Computed values

Within GGA-PBEsol, SrSnZnSb₂ in Cmc2₁, no. 36 is found to have a volume of the conventional unit cell of 560.3 Å³, a number of atoms in the cell of 20 and a volume per atom of 28.01 Å³.

Within r²SCAN, trihafnium tetranitride in I4̄3d, no. 220 is found to have a volume of the conventional unit cell of 427.6 Å³ and a number of formula units Z of 4.

Within HSE06+D3, trifluorosulfonium tetrafluoroborate in R3m, no. 160 is found to have a volume of the conventional unit cell (hexagonal axes) of 402.3 Å³ and a number of formula units Z of 3.

Within GGA-PBEsol, Rh₆AsP₃ in Fmm2, no. 42 is found to have a volume of the conventional unit cell of 559.7 Å³ and a number of formula units Z of 4.

C₁₈F₁₂ in C2/c, no. 15 was studied in HSE06+D3 (remark: doubtful: it relaxed to a cell whose proportions differ from the given one's by over 8%), where its volume of the conventional unit cell (Z = 4) equals 1484 Å³.

Within LDA, Mn₂Ge in P6₃/mmc, no. 194 (remark: doubtful) is found to have a volume of the conventional unit cell (Z = 2) of 69.73 Å³.

Within MACE-MPA-0 (machine-learned potential), Ba₃B₆Sn₂O₁₆ in P1̄, no. 2 is found to have a volume of the conventional unit cell of 350.5 Å³ and a number of formula units Z of 1.

RbCdF₂Cl in P4mm, no. 99 was studied in PET-MAD-S 1.6 (machine-learned potential), where its volume of the conventional unit cell equals 112.1 Å³ and its number of formula units Z equals 1.

CsGeO₆Cl in P312, no. 149 was studied in MACE-MPA-0 (machine-learned potential), where its volume of the conventional unit cell equals 143.6 Å³, its number of formula units Z equals 1 and its volume per atom equals 15.96 Å³.

half-Heusler ScAuSn in F4̄3m, no. 216 was studied in PET-OMat-S (machine-learned potential), where its volume of the conventional unit cell (12 atoms) equals 276.0 Å³.

Zn3SSeTe in Imm2 was studied in LDA, where its volume of the conventional unit cell (Z = 2) equals 268.2 Å³ and its volume per atom equals 22.35 Å³.

Within r²SCAN, CuBe₂GaSe₄ in I4̄, no. 82 is found to have a volume of the conventional unit cell of 309.1 Å³, a number of formula units Z of 2 and a volume per atom of 19.32 Å³.

Within HSEsol, CuHg₂BS₄ in I4̄, no. 82 is found to have a volume of the conventional unit cell (Z = 2) of 298.8 Å³.

Ca4Se3Te in I4/mmm was studied in GGA-PBEsol, where its volume of the conventional unit cell equals 428.9 Å³, its number of formula units Z equals 2 and its volume per atom equals 26.81 Å³.

Y₅SeP₄ in R3̄m, no. 166 was studied in r²SCAN, where its volume of the conventional unit cell (hexagonal axes, 30 atoms) equals 694.2 Å³ and its volume per atom equals 23.14 Å³.

Within PET-MAD-S 1.6 (machine-learned potential), carborundum in P6̄m2, no. 187 is found to have a volume of the conventional unit cell of 17.31 Å³ and a number of formula units Z of 1.